Crystal; Functional; Work of interfacial separation [J m-2]; d_min (film–substrate) [Å]; Contact potential difference [eV]
δ-Ni₂Si (001)/orthorhombic Fe₃Al₂Si₄ (010) interface; r2SCAN+rVV10; 3.99; 2.24; 0.468